DFT results

1. LaAm4N5 (I4/m): r²SCAN E above hull 23 meV atom⁻¹, E_coh 5.02 eV/atom, D(E_F) 0.74 per eV per atom, bare electronic specific heat coefficient γ 17.4 mJ/(mol K²), density ρ 12.11 g/cm3, formation energy E_f calculated with spin–orbit coupling (SOC) -1.412 eV/atom
2. Mg3FeO4 (C2/m), element: Mg: harmonic phonons (r2SCAN+U, with PBEsol+U's Born charges) r2SCAN+U top-to-bottom frequency ratio of the first phonon gap (1 if gapless) 1, E_ZPE (r²SCAN+U) 68.7 meV atom⁻¹, vibrational entropy at 298 K (r2SCAN+U) 124.8 J/(mol K), vibrational heat capacity C_v at 298 K from r2SCAN+U harmonic phonons 152.0 J/(mol K), mean magnesium vibration frequency ⟨ω⟩ at the r²SCAN+U level 345 cm-1, r2SCAN+U mean force constant of Mg 186 N/m
3. β-PbTeO3: r²SCAN constant-volume heat capacity at 50 K 36.5 J/(mol K), constant-volume heat capacity at 100 K 63.0 J/(mol K), constant-volume heat capacity at 200 K 90.0 J/(mol K), constant-volume heat capacity at 298 K 103.5 J/(mol K), constant-volume heat capacity at 600 K 118.0 J/(mol K), constant-volume heat capacity at 1000 K 122.0 J/(mol K)
4. CrPSe2S2 (C2/m): r2SCAN+rVV10 constant-volume heat capacity at 50 K 31.8 J/(mol K), constant-volume heat capacity at 100 K 74.4 J/(mol K), constant-volume heat capacity at 200 K 115.2 J/(mol K), constant-volume heat capacity at 298 K 130.8 J/(mol K), constant-volume heat capacity at 600 K 144.6 J/(mol K), constant-volume heat capacity at 1000 K 147.6 J/(mol K)
5. YIrC2 (Amm2): r²SCAN E above hull 96 meV atom⁻¹, E_coh 7.00 eV/atom, D(E_F) 0.23 per eV per atom, bare electronic specific heat coefficient γ 2.12 mJ/(mol K²), density ρ 9.34 g/cm3, formation energy E_f calculated with spin–orbit coupling (SOC) -0.380 eV/atom
6. TiAu2 (I4/mmm): r²SCAN E above hull 0.0 meV atom⁻¹, E_coh 4.33 eV/atom, D(E_F) 0.41 per eV per atom, bare electronic specific heat coefficient γ 2.94 mJ/(mol K²), density ρ 14.5 g/cm3, formation energy E_f calculated with spin–orbit coupling (SOC) -0.516 eV/atom
7. ScIrZn2 (I4/mmm): r²SCAN E above hull 74 meV atom⁻¹, E_coh 4.12 eV/atom, D(E_F) 0.31 per eV per atom, bare electronic specific heat coefficient γ 2.92 mJ/(mol K²), density ρ 10.09 g/cm3, formation energy E_f calculated with spin–orbit coupling (SOC) -0.586 eV/atom
8. Fe4Pt15Cu (P4/mmm): r²SCAN E above hull 3 meV atom⁻¹, E_coh 5.65 eV/atom, D(E_F) 0.78 per eV per atom, bare electronic specific heat coefficient γ 37.0 mJ/(mol K²), density ρ 18.26 g/cm3, formation energy E_f calculated with spin–orbit coupling (SOC) -0.247 eV/atom